First-principles data

r2SCAN+U gives monoclinic CaFe₃O₁₃P₃ in P2₁/m a Curie-Weiss temperature θCW of -354 K.

r²SCAN predicts that orthorhombic Cu-Ag compound Cu₇Ag in Cmmm has an elastic modulus c44 of 83.5 GPa, an elastic modulus c55 of 34.5 GPa and an elastic modulus c66 of 82.7 GPa.

r²SCAN gives monoclinic V-Au compound VAu in C2/m an elastic modulus c46 of -4.6 GPa.

GGA-PBEsol gives the B2 AlSc (210) surface in Pm3̄m a work function Φ of 3.70 eV.

r²SCAN predicts that CuAlGeS4 in I-4 has a longitudinal e_max of 0.16 C/m2, a maximum longitudinal piezoelectric strain constant of 2.1 pC/N, a largest shear piezoelectric modulus d of 5.7 pC/N, a hydrostatic piezoelectric strain coefficient (magnitude) of 0.0 pC/N, a max. longitudinal piezo voltage constant g of 27.9 mV m/N and a max. coupling kt² of 0.3 %.

r²SCAN gives CdGa4As4Se in R3m a ratio of bulk to shear moduli (K/G) of 1.76, a longitudinal wave velocity of 4.69 km/s, a sound velocity vT (shear mode) of 2.67 km/s, a Debye velocity of 2.97 km/s, a Debye temperature of 307 K and an amorphous limit of the lattice thermal conductivity of 0.67 W/m-K.

r²SCAN gives orthorhombic magnesium metastannate in Pnma a hull distance of 74 meV/atom, a cohesive energy of 4.94 eV per atom, a ρ of 5.78 g/cm3 and a spin-orbit-corrected formation energy per atom of -2.240 eV per atom.

Stillinger-Weber (force field) predicts that CdHg3ZnSe5 in Imm2 has a minimum optical phonon frequency ω_min at the Γ point (imaginary modes negative) of 36.65 cm^-1.

r2SCAN+rVV10 gives a LiCl(100) [Fm3̄m]/SiC(110) [F4̄3m] stack a separation work of 0.580 J/m2, a closest atomic contact across the interface of 2.04 Å and a potential step due to the interface dipole of -1.55 eV.

r2SCAN and r2SCAN+rVV10 predicts that orthorhombic ordered CdTe₀.₂₅Se₀.₇₅ in Pmm2 has a static dielectric constant κ of 10.2.

r²SCAN predicts that rhombohedral Cu-Au compound CuAu₆ in R3̄m has an imaginary dielectric function ε2 (interband only) at 3 eV of 5.7 and an imaginary dielectric function ε2 (interband only) at 5 eV of 4.5.

r²SCAN predicts that orthorhombic SrScO₄B in Pnma (at T = 300 K) has a median mean free path of heat-carrying phonons of 21 nm, a median phonon group velocity (heat-carrying modes) of 3.1 km/s and a median heat-carrier lifetime of 6.9 ps.

r2SCAN+SOC gives electrons in Mg2ScNbN4 in P2/m (remark: The undoped crystal's own electrons and holes change the coefficient by 10 μV/K or more up to 10¹⁸ per cm³ at 600 K and up to 10¹⁹ at 900 K, and the second set's often at heavier doping and lower temperature too. Those values hang on the gap, and on giving electrons and holes the same relaxation time. r2SCAN usually makes a gap too narrow. HSE06 gives these bands a gap of 1.08 eV) a maximum power factor per unit relaxation time (PF/τ) for Seebeck magnitudes ≥ 100 μV/K at 300 K of 3.2 ×10¹⁰ W/(m K² s), a maximum power factor per unit relaxation time (PF/τ) for Seebeck magnitudes ≥ 100 μV/K at 600 K of 11 ×10¹⁰ W/(m K² s) and a maximum power factor per unit relaxation time (PF/τ) for Seebeck magnitudes ≥ 100 μV/K at 900 K of 24 ×10¹⁰ W/(m K² s).

r2SCAN+rVV10 predicts that WNb3S7Te in Pm has an average distance from the Nb site to its 6 nearest neighbors of 2.491 Å.

HSE06 predicts that the (001) surface of BaAs2 in Pc (ending in Ba over BaAs, from the bulk band edges) has a surface EA of 2.58 eV.

PBEsol+DMFT predicts that rhombohedral Mo-Co compound Mo₇Co in R3̄m (remark: not the ground state) has a highest long-lived on-site d-electron moment in the paramagnetic (PM) phase of 1.127 μ_B, a largest unscreened (instantaneous) d-shell local moment of 1.777 μ_B and a quasiparticle mass enhancement of 2.264.

r²SCAN gives the VSn₂/AlGaN₂(0001) interface a specific interfacial energy of 1.31 J/m2.

r2SCAN+rVV10 predicts that CaBi2F12 in P-1 has a modulus of rigidity (G) of 9.6 GPa, an E-modulus of 24.8 GPa, a Poisson's ratio ν of 0.29, a ρ of 5.17 g/cm3, an incompressibility K of 19.1 GPa and an AU of 2.0.

r2SCAN+U predicts that triclinic CoNaHP₂O₇ in P1 has a hull distance of 0.0 meV/atom and a ρ of 3.31 g/cm3.

r2SCAN+U predicts that monoclinic NiCa₂SbO₆ in P2₁/m has an average volume per atom of 11.5 A^3/atom.

r²SCAN gives tetragonal silver indium antimonide Ag₁₅In₄Sb in P4/mmm an average Bader volume per Ag atom of 18.3 Å³, an average Bader volume per In atom of 18.4 Å³ and an average Bader volume per Sb atom of 23.0 Å³.

r²SCAN predicts that tetragonal copper oxide Cu₄O₃ in I4₁/amd has an average linear thermal expansion coefficient at 300 K of 4.7 10⁻⁶/K, a mean coefficient of linear thermal expansion from 300 to 1000 K of 6.2 10⁻⁶/K, a fully quasi-harmonic thermal expansion coefficient at 300 K of 4.8 10⁻⁶/K, an average Gruneisen parameter at 300 K of 0.65, a thermal pressure slope αV·KT at 300 K of 1.8 MPa/K and a ZPE-induced relative change in equilibrium volume of 0.69 % of volume.

r²SCAN gives orthorhombic Mn-Fe-Al compound MnFe₅Al₆ in Cmmm a d(log moment)/d(log volume) of 0.89 and an incompressibility K of 133 GPa.

r2SCAN+DMFT at 600 K with a fixed double counting, paramagnetic, from the conductivity under 0.5 eV predicts that cubic Tb-Ho-Fe compound TbHoFe₄ in F4̄3m has a ħω_p (DMFT, σ(ω) integrated from 0 to 0.5 eV) of 4.31 eV.